First-principles data

[DFT (r2SCAN)] Ti3Mn2Ga6 (Pmmn): mean Bader charge (Ti) = 1.23 e, mean Bader charge (Mn) = 0.12 e, mean Bader charge (Ga) = -0.66 e
[DFT (r2SCAN)] Zr2Ru5InB2 (P4/mbm): mean Bader charge (Zr) = 1.71 e, mean Bader charge (Ru) = -0.62 e, mean Bader charge (In) = 0.32 e, mean Bader charge (B) = -0.32 e
[r2SCAN+rVV10] FrAlS2 (C2/c): mean Bader charge (Fr) = 0.85 e, mean Bader charge (Al) = 2.35 e, mean Bader charge (S) = -1.60 e
[DFT (r2SCAN)] Ta4Mo3Cr (P4/mmm): mean Bader charge (Ta) = 0.50 e, mean Bader charge (Mo) = -0.59 e, mean Bader charge (Cr) = -0.25 e
[DFT (r2SCAN)] Ba2ZnGa2 (C2/m): mean Bader charge (Ba) = 1.09 e, mean Bader charge (Zn) = -0.41 e, mean Bader charge (Ga) = -0.89 e
[DFT (r2SCAN)] MgZrTa (Cmme): mean Bader charge (Mg) = 0.36 e, mean Bader charge (Zr) = -0.04 e, mean Bader charge (Ta) = -0.30 e
[DFT (r2SCAN)] Ni6Au2NS (R-3m): mean Bader charge (Ni) = 0.46 e, mean Bader charge (Au) = -0.42 e, mean Bader charge (N) = -1.21 e, mean Bader charge (S) = -0.72 e
[DFT (r2SCAN)] Ba3Pt2Ga2 (Immm): mean Bader charge (Ba) = 1.19 e, mean Bader charge (Pt) = -1.55 e, mean Bader charge (Ga) = -0.23 e
[DFT (r2SCAN)] SrZn2Ga2 (I4/mmm): mean Bader charge (Sr) = 1.36 e, mean Bader charge (Zn) = -0.40 e, mean Bader charge (Ga) = -0.28 e
[DFT (r2SCAN)] BaAu5Ga2 (Pnma): mean Bader charge (Ba) = 1.40 e, mean Bader charge (Au) = -0.54 e, mean Bader charge (Ga) = 0.66 e
[r2SCAN+rVV10] ZnGeF4 (P-1): mean Bader charge (Zn) = 1.53 e, mean Bader charge (Ge) = 1.52 e, mean Bader charge (F) = -0.76 e
[r2SCAN+U] NiPt12O16 (P-1): mean Bader charge (Ni) = 1.31 e, mean Bader charge (Pt) = 1.11 e, mean Bader charge (O) = -0.91 e
[r2SCAN+rVV10] C15H21BrO (P21): mean Bader charge (C) = 0.06 e, mean Bader charge (H) = 0.02 e, mean Bader charge (O) = -1.21 e, mean Bader charge (Br) = -0.22 e
[DFT (r2SCAN)] GdMo2SbO9 (C2/c): mean Bader charge (Gd) = 2.32 e, mean Bader charge (Mo) = 2.75 e, mean Bader charge (Sb) = 2.02 e, mean Bader charge (O) = -1.09 e
[DFT (r2SCAN)] YRhTe (F-43m): mean Bader charge (Y) = 1.67 e, mean Bader charge (Rh) = -1.01 e, mean Bader charge (Te) = -0.66 e
[DFT (r2SCAN)] MnFe4Ru (F-43m): mean Bader charge (Mn) = 0.68 e, mean Bader charge (Fe) = -0.01 e, mean Bader charge (Ru) = -0.63 e
[r2SCAN+U] Rb4CuCo2O7 (P-1): mean Bader charge (Rb) = 0.86 e, mean Bader charge (Cu) = 1.04 e, mean Bader charge (Co) = 1.67 e, mean Bader charge (O) = -1.12 e
[r2SCAN+U] Ba2SrCu3O6 (P4/mmm): mean Bader charge (Ba) = 1.55 e, mean Bader charge (Sr) = 1.59 e, mean Bader charge (Cu) = 0.89 e, mean Bader charge (O) = -1.23 e
[r2SCAN+rVV10] PbSe6Br2 (C2/m): mean Bader charge (Pb) = 1.11 e, mean Bader charge (Se) = 0.02 e, mean Bader charge (Br) = -0.61 e
[DFT (r2SCAN)] Rh13Ir3 (Amm2): mean Bader charge (Rh) = 0.03 e, mean Bader charge (Ir) = -0.11 e
[DFT (r2SCAN)] Y2Rh5Sb3 (Cmc21): mean Bader charge (Y) = 1.71 e, mean Bader charge (Rh) = -0.69 e, mean Bader charge (Sb) = 0.02 e
[DFT (r2SCAN)] CsAg2CeF8 (I422): mean Bader charge (Cs) = 0.94 e, mean Bader charge (Ag) = 1.07 e, mean Bader charge (Ce) = 2.66 e, mean Bader charge (F) = -0.72 e
[DFT (r2SCAN)] Ba2PdPt3As4 (P-4m2): mean Bader charge (Ba) = 1.31 e, mean Bader charge (Pd) = -0.23 e, mean Bader charge (Pt) = -0.65 e, mean Bader charge (As) = -0.11 e
[DFT (r2SCAN)] La3Rh4Si4 (Immm): mean Bader charge (La) = 1.56 e, mean Bader charge (Rh) = -1.09 e, mean Bader charge (Si) = -0.08 e